Calculated properties

When hexagonal C3 S1 Zr4 in P63/mmc is calculated with DFT-PBE, the D_calc is 6.28 g/cc, the formation energy ΔE_cp relative to the most competing phases is 8 meV/atom, the E_coh is 7.54 eV/atom and the DOS(E_F) is 0.24 per eV per atom.
We ran DFT-PBEsol on tetragonal ordered Zr0.5Ti0.5N in P4/nmm (2:2 superlattice) and found that its D_calc is 6.498 g/cc, its mean nearest-neighbor separation is 2.113 Å, its a is 3.123 Å, its length of lattice vector c is 8.756 Å, its average distance from Zr to its 6 nearest neighbors is 2.225 Å and its average distance from Ti to its 6 nearest neighbors is 2.179 Å.
When Au6SeS3 in P2 is calculated with r2SCAN+D4, the D_calc is 9.55 g/cc.
When hexagonal Cu3 Nb2 Ti2 in P6/mmm is calculated with DFT-PBEsol, the D_calc is 7.65 g/cc and the DOS(E_F) is 1.06 per eV per atom.
When monoclinic Be2 N3 P1 in Cc is calculated with DFT-r2SCAN, the D_calc is 3.23 g/cc, the formation energy ΔE_cp relative to the most competing phases is -163 meV/atom and the E_coh is 5.39 eV/atom.
We ran DFT-r2SCAN on monoclinic Ag1 Ba2 O6 W1 in C2/m and found that its D_calc is 7.47 g/cc, its formation energy ΔE_cp relative to the most competing phases is 42 meV/atom and its E_coh is 5.55 eV/atom.
We ran r2SCAN+rVV10 on hexagonal Bi5 Cs1 Ti3 in P6/mmm and found that its D_calc is 8.06 g/cc, its formation energy ΔE_cp relative to the most competing phases is -46 meV/atom, its E_coh is 3.53 eV/atom and its DOS(E_F) is 0.51 per eV per atom.
When Ta3W2Al3B in P63/mcm is calculated with DFT-PBE, the D_calc is 12.20 g/cc, the formation energy ΔE_cp relative to the most competing phases is 25 meV/atom, the E_coh is 6.75 eV/atom and the DOS(E_F) is 0.47 per eV per atom.
When orthorhombic K2 Ni1 P2 in Cmcm is calculated with DFT-r2SCAN, the D_calc is 2.71 g/cc, the formation energy ΔE_cp relative to the most competing phases is -35 meV/atom and the E_coh is 3.21 eV/atom.
When orthorhombic Bi1 Sn1 Tl1 in Imm2 is calculated with DFT-r2SCAN, the D_calc is 9.38 g/cc, the formation energy ΔE_cp relative to the most competing phases is 112 meV/atom, the E_coh is 2.44 eV/atom and the DOS(E_F) is 0.44 per eV per atom.
When Sr2Ru3O9(OH) in Cm is calculated with DFT-r2SCAN, the D_calc is 5.37 g/cc and the E_coh is 5.01 eV/atom.
When orthorhombic Cu1 O2 Pt1 in Pmna is calculated with DFT-r2SCAN, the D_calc is 10.24 g/cc and the E_coh is 4.49 eV/atom.
We ran DFT-r2SCAN on trigonal Cs1 Cu3 O2 in P-3m1 and found that its D_calc is 4.68 g/cc, its formation energy ΔE_cp relative to the most competing phases is -16 meV/atom and its E_coh is 3.83 eV/atom.
When Sn2I3Br in Pmn21 is calculated with r2SCAN+rVV10, the D_calc is 5.21 g/cc and the E_coh is 2.71 eV/atom.
When cubic Pa1 Si3 in Pm-3m is calculated with DFT-r2SCAN, the D_calc is 7.59 g/cc, the formation energy ΔE_cp relative to the most competing phases is 53 meV/atom, the E_coh is 5.41 eV/atom and the DOS(E_F) is 0.56 per eV per atom.
When rhombohedral Cs1 O6 Te2 in R-3m is calculated with DFT-PBE, the D_calc is 5.45 g/cc, the formation energy ΔE_cp relative to the most competing phases is -88 meV/atom and the E_coh is 3.84 eV/atom.